rigid-ion Morse (force field) gives ZnSnO₃ (zinc metastannate) (space group Amm2, no. 38) a mean atomic volume of 16.6 A^3/atom.